{"formula": "monoclinic ReTaTe4", "sg": "Pc, No. 7", "xc": "r2SCAN+rVV10", "cell volume [Å³]": 315.4, "number of formula units Z": 2, "volume per atom [Å³]": 26.28}
{"formula": "Fe2WAl", "sg": "P4/mmm", "xc": "r²SCAN", "cell volume V [Å³]": 52.08, "number of atoms in the cell": 4}
{"formula": "trigonal bismuth zinc titanate", "sg": "P3, No. 143", "xc": "r2SCAN+D4", "unit cell volume (10 atoms) [Å³]": 143.8, "volume per atom [Å³]": 14.38}
{"formula": "Hf2WPtSi4", "sg": "Pm", "xc": "PET-OMat-S (machine-learned potential)", "unit cell volume (Z = 1) [Å³]": 130.3}
{"formula": "rhombohedral Cr2Hf5N3", "sg": "R-3m, No. 166", "xc": "r²SCAN", "cell volume V (hexagonal axes) [Å³]": 440.8, "number of formula units Z": 3}
{"formula": "Ti6Fe5", "sg": "Immm", "xc": "r²SCAN", "volume of the unit cell (22 atoms) [Å³]": 297.7, "volume per atom [Å³]": 13.53}
{"formula": "orthorhombic TaTi2N3", "sg": "Immm, No. 71", "xc": "r²SCAN", "unit cell volume (Z = 2) [Å³]": 118.7}
{"formula": "monoclinic Au8Ag2Pd", "sg": "C2/m, No. 12", "xc": "r²SCAN", "unit-cell volume [Å³]": 378.4, "number of atoms in the cell": 22}
{"formula": "tetragonal ZnCdSi2P4", "sg": "I-4, No. 82", "xc": "AM05", "unit-cell volume [Å³]": 318.0, "number of atoms in the cell": 16, "volume per atom [Å³]": 19.87}
{"formula": "FeRhAs", "sg": "P21/m", "xc": "r²SCAN", "unit cell volume [Å³]": 82.56, "number of formula units Z": 2}
{"formula": "orthorhombic AlPdLu", "sg": "Pnma, No. 62", "xc": "r²SCAN", "volume of the conventional unit cell [Å³]": 226.1, "number of atoms in the cell": 12}
{"formula": "ScPd6Bi", "sg": "P4/mmm", "xc": "r²SCAN", "unit-cell volume [Å³]": 131.4, "number of formula units Z": 1, "volume per atom [Å³]": 16.42}
{"formula": "Sr2MgSe3", "sg": "Immm", "xc": "HSE", "volume of the conventional unit cell (Z = 2) [Å³]": 328.5}
{"formula": "orthorhombic CrFe2CGe", "sg": "Cmcm, No. 63", "xc": "GGA-PBE", "cell volume V (20 atoms) [Å³]": 215.4, "volume per atom [Å³]": 10.77}
{"formula": "rhombohedral Ti4MgC3", "sg": "R-3m, No. 166", "xc": "r²SCAN", "volume of the unit cell (hexagonal axes) [Å³]": 307.0, "number of atoms in the cell": 24, "volume per atom [Å³]": 12.79}
{"formula": "hexagonal CoRu2W", "sg": "P-6m2, No. 187", "xc": "revPBE", "volume of the unit cell (4 atoms) [Å³]": 56.03}